Computed values

LiHoAuAl [F-43m, no. 216]
functional: r2SCAN meta-GGA
unit cell volume: 290.1 Å³
number of formula units Z: 4